| Formula | Space group | System | Functional | Remark | Result | observed |
|---|---|---|---|---|---|---|
| AuGa on CdSe(000-1) | - | - | r2SCAN with HSE06 band edges | this method failed its lab check | φ_Bn -0.18 eV; φ_Bp 1.59 eV | - |
| HfNi4Au | F-43m | - | r2SCAN meta-GGA | - | unscreened free-electron (Drude) plasma energy 3.64 eV; energy of the lowest plasmon mode 10.52 eV; plasmonic figure of merit −ε′/ε″ at 633 nm 0.45; solar absorptance at zero transmittance 37 %; VLT (10 nm film) 26 %; mean ε2 over 800–2500 nm (interband only, no Drude term) 60 | - |
| N2SeS2O2 | C2/c | - | r2SCAN+rVV10 | - | shortest S–O distance 1.47 Å; shortest N–S distance 1.53 Å; shortest N–Se distance 1.82 Å | - |
| Au3SiBi | Pmn2_1 | - | r2SCAN meta-GGA | - | width of the hyperbolic frequency range 0.00 eV; mean ε2 over 800–2500 nm (interband only, no Drude term) 45 | - |
| SrGa2Ge2O8 | P2_1/c | lithium replacing strontium, in the growth environment that most promotes this defect | r2SCAN with HSE06 band edges | - | defect formation energy of the +2 charge state for E_F at the valence band edge 2.75 eV; defect formation energy of the 0 charge state for E_F at the valence band edge 3.02 eV; defect formation energy of the -1 charge state for E_F at the valence band edge 4.63 eV | - |
| CaPdAuSi2 | I-4m2 | - | r2SCAN meta-GGA | - | average QTAIM charge of Ca 1.43 e; average QTAIM charge of Pd -0.69 e; average QTAIM charge of Au -1.04 e; average QTAIM charge of Si 0.15 e | - |
| Mg2TiPt9 | P4/mmm | - | r2SCAN meta-GGA | - | ρ × λ (worst axis) 12.2 ×10⁻¹⁶ Ω m² | - |
| MgMn6P4 | P-6m2 | - | r2SCAN meta-GGA | - | electron occupation of the 3d subshell per manganese atom 5.9; normalized first moment of the occupied Mn 3d projected density of states about E_F -2.51 eV; electron occupation of the 3p subshell per phosphorus atom 4.0; normalized first moment of the occupied P 3p projected density of states about E_F -4.86 eV | - |
| CaC12 | P6/mmm | sheet, 3 layers | r2SCAN+D3(BJ) | - | cleavage energy 0.40 J/m2 | - |
| Li6Mg3Hf2Zr4N12 | C2/m | - | r2SCAN meta-GGA | - | theoretical E_gap 1.82 eV | - |
| Na3SrB5O10 | P-1 | - | r2SCAN meta-GGA | - | rigidity modulus 22.9 GPa; Young's modulus (Y) 60.4 GPa; Poisson's ratio σ 0.32; ρ_calc 2.78 g/cm3; bulk modulus 52.2 GPa; Ranganathan–Ostoja-Starzewski anisotropy index 2.3 | - |
| LiSiNO | Pmmn | - | SCAN+rVV10 | - | atomic volume 7.4 Å^3/atom | - |
| C12H14N6O | Cc | - | r2SCAN meta-GGA | - | r2SCAN E_g w/o SOC 4.84 eV | - |
| Nd2MgNi2 | P4/mbm | - | r2SCAN meta-GGA | - | ρ × λ (worst axis) 21.2 ×10⁻¹⁶ Ω m² | - |
| cubic HfO2(110)/MgGeN2(010) stack | - | - | r2SCAN+rVV10 | - | W_sep 1.86 J/m2; minimum atom–atom distance between film and substrate 1.77 Å; interface dipole barrier -1.10 eV | - |
| YCuZnGe2 | I-4m2 | - | r2SCAN meta-GGA | - | abs. cross section per particle volume (small sphere in water, 400–700 nm) 14 μm²/μm³; abs. cross section per particle volume (small sphere in water, 700–1350 nm) 6.5 μm²/μm³ | - |
| Y2O2Se (yttrium oxyselenide) | P-3m1 | - | a thermal average over PBEsol's bands (fitted to HSE06's) | - | m*_cond (electrons, HSE06 bands) 0.648 mₑ | - |
| La2Ni9Ge | Cmmm | - | r2SCAN meta-GGA | - | lanthanum site moment -0.04 μ_B | - |
| Pa2CoC2 | I4/mmm | - | r2SCAN meta-GGA | - | abs. cross section per particle volume (small sphere in water, 400–700 nm) 11 μm²/μm³; abs. cross section per particle volume (small sphere in water, 700–1350 nm) 4.8 μm²/μm³ | - |
| YMg2ZrAu4 | P4/mmm | - | r2SCAN meta-GGA | - | superconducting gap parameter Δ 0.26 meV; relative spread of the superconducting gap 43 %; London penetration depth λ_L 46 nm; superconducting coherence length 320 nm; γ (with electron-phonon mass enhancement) 17 mJ/(K² mol of formula units); total DOS at the Fermi level (both spins) 0.52 per eV per atom | - |
| Ag3PO4 | C2/c | - | r2SCAN meta-GGA | - | formation energy relative to the convex hull 0.0 meV atom⁻¹; cohesive energy (E_coh) 4.15 eV atom⁻¹; ρ_calc 6.28 g/cm3 | Ag3PO4 (P-43n): density = 6.37 g/cm³ |
| VW3(PO4)6 | P1 | - | r2SCAN+U | - | elastic modulus c24 -5.4 GPa; elastic modulus c25 -6.8 GPa; elastic modulus c26 0.4 GPa; elastic modulus c34 6.7 GPa; elastic modulus c35 -1.6 GPa; elastic modulus c36 -0.4 GPa | - |
| Fe5Ge | P-3m1 | (11-20) surface | r2SCAN meta-GGA | - | γ_surf 2.03 J/m2 | - |
| Li2Si7As6 | C2/m | - | HSE06 hybrid DFT | - | theoretical minimum direct energy gap 1.24 eV | - |